Computed values

Compound & Space group & Case & Method & Remark & Result \\
\hline
SrAg2MgF6 & P21/c & holes & HSE06+SOC & The holes are so heavy that they may hop rather than move in bands, which the calculation assumes & Seebeck coefficient at 600 K (doping 1e+18 per cm³) 829 μV/K; Seebeck coefficient at 600 K (doping 1e+19 per cm³) 631 μV/K; Seebeck coefficient at 600 K (doping 1e+20 per cm³) 432 μV/K; Seebeck coefficient at 600 K (doping 1e+21 per cm³) 232 μV/K \\
Cs2Te5 & Cmcm & - & r2SCAN+rVV10 & - & shear modulus 8.1 GPa; Young's modulus 20.9 GPa; Poisson ratio 0.30; density 5.14 g/cm³; hydrostatic bulk modulus 16.9 GPa; universal anisotropy index 2.9 \\
La$_{4}$CoO$_{8}$ & Cmmm, #65 & - & G₀W₀@HSE06 & - & least direct gap within one spin by G0W0 from HSE06 2.95 eV; splitting of the conduction edge between the spins by G0W0 from HSE06 0.42 eV; band gap by G0W0 from HSE06 2.78 eV; splitting of the valence edge between the spins by G0W0 from HSE06 0.09 eV \\
Si2SnGe & Cc & - & DFT (PBEsol) & without LO-TO splitting & top optical phonon 480 cm⁻¹ \\
Ta4Mo3 & R-3m & on the lattice of V4Mo3 & DFT (r2SCAN) & - & resistivity at 300 K 4.1 μΩ cm \\
Bi2NiMnO6 & C2/c & - & r2SCAN+U & - & computed least direct gap 1.40 eV \\
ZrNb$_{2}$Ti$_{3}$Ge$_{2}$Si & Amm2, #38 & (010) plane strained biaxially by +2.4% & hybrid DFT (HSE06) & - & computed band gap 0.00 eV \\
CoGa$_{3}$–c-BN(110) interface & - & - & r2SCAN with HSE06 band edges & this method failed its lab check & electron barrier 2.70 eV; hole barrier 3.08 eV \\
LaPaN$_{2}$Te & I4mm, #107 & - & DFT (r2SCAN) & - & highest phonon frequency 714 cm-1; highest longitudinal phonon frequency at gamma 599 cm-1; mean phonon frequency 250 cm-1; Debye temperature of the mean phonon frequency 480 K; widest phonon gap 61 cm-1; zero point energy 46.6 meV/atom \\
alpha-Al2O3 & R-3c & F on O's site next to Mg on Al's site & PBE0 & - & binding energy (positive if they attract) (F_O(+1) + Mg_Al(0) → F_O–Mg_Al(+1)) 0.38 eV; binding energy (positive if they attract) (F_O(+1) + Mg_Al(-1) → F_O–Mg_Al(0)) 0.78 eV; binding energy (positive if they attract) (F_O(-1) + Mg_Al(-1) → F_O–Mg_Al(-2)) -0.12 eV \\
Sr$_{2}$CaPt$_{2}$ & P4/mbm, #127 & - & DFT (r2SCAN) & - & field gradient Vzz (Sr) 5.79 ×10²¹ V/m²; field gradient's asymmetry (Sr) 0.49; quadrupole coupling size (Sr) 42.7 MHz; highest NQR line (Sr) 6.98 MHz; field gradient Vzz (Ca) 2.88 ×10²¹ V/m²; field gradient's asymmetry (Ca) 0.00 \\
Ba$_{8}$Pt$_{4}$Ag & Cm, #8 & - & DFT (r2SCAN) & - & mean Bader charge (Ba) 1.02 e; mean Bader charge (Pt) -1.80 e; mean Bader charge (Ag) -0.99 e \\
Y$_{4}$Sb$_{2}$AsS & P2/m, #10 & - & r2SCAN+rVV10 & - & elastic constant (C44) 66.8 GPa; elastic constant (C55) 66.8 GPa; elastic constant (C66) 48.9 GPa; elastic constant (C15) -20.1 GPa; elastic constant (C25) 19.2 GPa; elastic constant (C35) -0.3 GPa \\
Ba$_{2}$Cu$_{7}$(AsO$_{4}$)$_{6}$ & P$\bar{1}$, #2 & - & r2SCAN+U & - & energy above hull 0.0 meV/atom; density 5.13 g/cm³ \\
MgPt$_{2}$Al & I4/mmm, #139 & - & DFT (PBEsol) & - & density of states within about 0.2 eV of the Fermi level 0.239 states/eV per atom; mean Fermi velocity 9.906 10⁵ m/s; shear modulus (Hill average) 68.00 GPa; Young's modulus (Hill average) 180.4 GPa; elastic constant C11 235.8 GPa; elastic constant C12 140.2 GPa \\
ScRhIrGa & F-43m & - & DFT (r2SCAN) & - & states at Fermi level with spin-orbit coupling 0.11 per eV per atom \\
Ni$_{9}$Ga$_{2}$Te & P4/mmm, #123 & - & r2SCAN+SOC & - & spin magnetisation 0.16 T \\
ordered Rb$_{0.5}$K$_{0.25}$Na$_{0.25}$I & P2/m, #10 & - & r2SCAN+rVV10 & - & energy above hull 17 meV/atom; cohesive energy 2.82 eV/atom; density 3.57 g/cm³; formation energy with spin-orbit coupling -1.615 eV/atom \\
PbTiP2O8 & C2/m & - & DFT (PBEsol) & doubtful & hole mass (harmonic mean over directions) 2.160 m_e \\
aluminium arsenide & - & - & derived from AMSET without the carriers' screening of phonons (r2SCAN's bands fitted to HSE06's, with spin-orbit coupling), and from the phonons' Boltzmann equation (r2SCAN) & - & peak figure of merit with electrons at 600 K for the lattice scaled from 300 K 0.0351 \\
Cu$_{2}$ZnF$_{8}$ & P2$_{1}$/c, #14 & for T = 300 K & DFT (r2SCAN) & - & median free path (heat carriers) 12 nm; median speed (heat carriers) 2.1 km/s; median lifetime (heat carriers) 5.7 ps \\
CaCdSn$_{2}$Se$_{4}$ & P2/m, #10 & vacancy on the Sn sublattice, Wyckoff position 1f (0, 0.5, 0.5), growth conditions most favorable for the defect & r2SCAN+rVV10 with HSE06 band edges & Its formation energy is below zero at every Fermi level, so either the crystal takes up this defect in bulk, or a competing phase that would limit it isn't listed & formation energy with Fermi level at valence band top (charge 0) -0.24 eV; formation energy with Fermi level at valence band top (charge -1) -0.24 eV; formation energy with Fermi level at valence band top (charge -2) -0.24 eV \\
ZnFe(CO$_{3}$)$_{2}$ & P$\bar{1}$, #2 & - & r2SCAN+U & - & volume 9.6 Å³ per atom \\
CrMn$_{6}$B$_{2}$ & Immm, #71 & - & DFT (r2SCAN) & - & net moment 1.76 μB per atom \\